Calculations on BaYZn3GaO7 (P63mc) with DFT-r2SCAN yield a refractive index n⊥ for polarisation normal to c of 1.942 and a refractive index nc (E ∥ c) of 1.943.

With DFT-r2SCAN, we obtain for the calcium tantalum tungsten nitride Ca2TaWN5 (Cmc21, #36) a refractive index for polarisation parallel to the a-axis of 2.864, a n (E ∥ b) of 2.700 and a refractive index nc (E ∥ c) of 2.317.

Calculations on CaMgP2Se6 (R3, #146) with r2SCAN and r2SCAN+rVV10 yield a refractive index n⊥ for polarisation normal to c of 2.510 and a refractive index nc (E ∥ c) of 2.137.

Calculations on SrCaZnP2 (Cmc21) with DFT-r2SCAN yield a refractive index for polarisation parallel to the a-axis of 2.910, a n (E ∥ b) of 2.834 and a refractive index nc (E ∥ c) of 2.888.

Calculations on CaWON2 (P1, #1) with DFT-r2SCAN yield a refractive index for light polarized at θ = 76° from z and φ = −92° from x of 2.817, a refractive index for light polarized at θ = 27° from z and φ = 27° from x of 2.941 and a refractive index for light polarized at θ = 68° from z and φ = 172° from x of 3.127.

Calculations on the titanium ruthenium antimonide Ti2Ru3Sb2 (R3m, #160) with DFT-r2SCAN yield a refractive index n⊥ for polarisation normal to c of 4.975 and a refractive index nc (E ∥ c) of 4.900.